First-principles data

Formula	Space group	Method	Result
Ni$_2$Si	P4/nmm	r²SCAN	ρλ along the worst axis 32.6 ×10⁻¹⁶ Ω m²
Ba$_6$Au$_3$N$_2$	I4/mmm	r²SCAN	ρλ along the worst axis 58.1 ×10⁻¹⁶ Ω m²
Ag$_7$InF$_{12}$	R$\bar{3}$	r²SCAN	ρλ along the worst axis 111 ×10⁻¹⁶ Ω m²; spin polarisation of the current -100 %
MoNi$_3$Zn$_2$	P4/mmm	r²SCAN	ρλ along the worst axis 11.7 ×10⁻¹⁶ Ω m²
La$_8$RuIrPd$_2$	P2/m	r²SCAN	ρλ along the worst axis 35.1 ×10⁻¹⁶ Ω m²
Ba$_3$Ga$_4$Ge$_4$	C2/m	r²SCAN	ρλ along the worst axis 52.4 ×10⁻¹⁶ Ω m²
BaAgSn	P6$_3$/mmc	r²SCAN	ρλ along the worst axis 63.0 ×10⁻¹⁶ Ω m²; spin polarisation of the current 1 %
Ca6Ga2Sb	Immm	r²SCAN	ρλ along the worst axis 81.5 ×10⁻¹⁶ Ω m²; spin polarisation of the current 18 %
GdRh$_2$Si$_2$	I4/mmm	r²SCAN	ρλ along the worst axis 31.9 ×10⁻¹⁶ Ω m²
hcp Pd	P63/mmc	r²SCAN	ρλ along the worst axis 6.31 ×10⁻¹⁶ Ω m²; spin polarisation of the current -14 %
Fe$_5$Rh	C2/m	r²SCAN	ρλ along the worst axis 13.6 ×10⁻¹⁶ Ω m²; spin polarisation of the current 54 %
FePtO$_4$	Cmmm	r2SCAN+U	ρλ along the worst axis 47.5 ×10⁻¹⁶ Ω m²
Li$_9$Ge$_4$	Cmcm	r²SCAN	ρλ along the worst axis 28.9 ×10⁻¹⁶ Ω m²
BaSr$_2$Ca$_4$	P3m1	r²SCAN	ρλ along the worst axis 252 ×10⁻¹⁶ Ω m²; spin polarisation of the current 7 %
CaLa$_2$YCo	P4/mmm	r²SCAN	ρλ along the worst axis 19.3 ×10⁻¹⁶ Ω m²
Sc2Mg3Zn3	R3m	r²SCAN	ρλ along the worst axis 16.3 ×10⁻¹⁶ Ω m²